HSE predicts that the (010) face of monoclinic Ca2Pt2In intermetallic (C2/c) (film thickness 11.3 Å) has a work function of 3.35 eV.
r²SCAN gives the (001) face of orthorhombic hafnium titanium nitride (HfTi3N) (Pmn2_1) (top layer HfTi3, then N) a work function of 4.54 eV.
r²SCAN predicts that trigonal chromium sesquiselenide (2-1-12) (P-31c) has a work function of 5.28 eV.
r²SCAN predicts that the (110) face of tetragonal Sc3Ir4Zn intermetallic (P4/mmm) (top layer Sc3Ir4Zn, then Sc3Ir4Zn) has a work function of 4.35 eV.
r²SCAN gives the (110) face of tetragonal thorium silicide (Th3Si2) (P4/mbm) a work function of 2.96 eV.
GGA-PBEsol predicts that the (032) face of orthorhombic Hg5Pb intermetallic (Pmmn) has a work function of 4.29 eV.
r²SCAN gives the (110) face of cubic Li2PdSn intermetallic (F-43m) a work function of 3.96 eV.
r²SCAN gives the (112) face of tetragonal Pd5Cu2Ga intermetallic (P4/mmm) a work function of 4.88 eV.
r²SCAN gives the (001) surface of La2WN3 (Immm) a work function of 1.79 eV.
r²SCAN predicts that Heusler ThAu2In (111) (top layer Au, then Th) has a work function of 4.17 eV.
r²SCAN gives the (0001) surface of Ni3Ga3Bi (P-3m1) (no spin) a work function of 3.60 eV.
r²SCAN gives the (041) face of orthorhombic thulium osmium boride (TmOsB4) (Pbam) (top layer 2 B, then B) a work function of 4.39 eV.
r²SCAN predicts that B2 ruthenium monoaluminide (210) has a work function of 4.33 eV.
r²SCAN gives the (10-13) face of hexagonal ScHf3Zr2 intermetallic (P-62m) a work function of 3.56 eV.
r²SCAN predicts that the (001) face of tetragonal LaPdIn5 intermetallic (P4/mmm) (top layer a half layer of Pd, then 2 In) has a work function of 4.11 eV.
r²SCAN gives NaCl-type tin monoarsenide (111) (top layer As, then Sn) a work function of 4.75 eV.
HSE gives the (11-20) surface of Ta3TiC4 (R-3m) (7.8 Å film) a work function of 3.92 eV.
r²SCAN predicts that the (011) face of orthorhombic TbAl4 intermetallic (Imma) (top layer a half layer of Al, then Al and Al) has a work function of 4.33 eV.
r²SCAN gives the (001) face of tetragonal ScSn2 intermetallic (I4_1/amd) (top layer 2 Sn, then Sc) a work function of 4.54 eV.
PBEsol+SOC predicts that the (110) face of tetragonal BaYPt2 intermetallic (P4/mmm) (film thickness 10.1 Å) has a work function of 2.58 eV.
r²SCAN predicts that orthorhombic dibarium silicide (101) (Pnma) (top layer Ba, then BaSi) has a work function of 1.98 eV.
r²SCAN predicts that the (001) face of tetragonal calcium cobalt germanide (CaCo2Ge2) (I4/mmm) has a work function of 1.92 eV.
r2SCAN+rVV10 gives the (110) face of orthorhombic lanthanum magnesium antimonide (LaMgSb2) (Pbcm) a work function of 4.27 eV.
r²SCAN gives the (110) face of cubic TaW intermetallic (Fd-3m) (film thickness 6.8 Å) a work function of 4.82 eV.
r²SCAN predicts that the (103) face of tetragonal strontium gold aluminum silicide (SrAu4Al8Si) (P4mm) (top layer Al, then Al and Si) has a work function of 4.14 eV.
HSE gives the (001) face of orthorhombic tungsten chromium boride (WCrB) (Pnma) (film thickness 10.6 Å) a work function of 4.50 eV.
r²SCAN predicts that the (001) face of tetragonal Li2Sr3 intermetallic (P4_2/mnm) (top layer Li, then Sr) has a work function of 2.74 eV.
r2SCAN+rVV10 gives the (110) surface of Sc2SbTe (P4/mmm) (ending in Sc2SbTe over Sc2SbTe) a work function of 3.59 eV.
HSE predicts that the (100) face of monoclinic Pt2Pd2Ni5 intermetallic (C2/m) (film thickness 10.4 Å) (remark: doubtful) has a work function of 4.33 eV.
r2SCAN+D3(BJ)-ATM predicts that the (001) face of monoclinic Zr3Zn4In2 intermetallic (C2/m) (film thickness 14.7 Å) has a work function of 4.15 eV.
r²SCAN predicts that the (100) surface of NiGe2 (Cmce) (ending in 2 Ge over Ni) has a work function of 4.89 eV.
rev-vdW-DF2 predicts that the (110) face of tetragonal RhPt intermetallic (I4_1/amd) (film thickness 8.2 Å) has a work function of 5.28 eV.